Experiment gives CaAl2O4 (P21/c) a linear thermal expansion coefficient of 6.5 10⁻⁶/K (273 to 1073 K).
Q: What does r2SCAN give for CaAl₂O₄ (monocalcium aluminate) [P2₁/c]?
A: The absolute ratio of negative- to positive-Grüneisen mode contributions to thermal expansion at 300 K, calculated with r²SCAN is 0.00 % and the orientationally averaged coefficient of linear thermal expansion α_L at 300 K from fully quasiharmonic r²SCAN calculations is 9.3 ppm/K.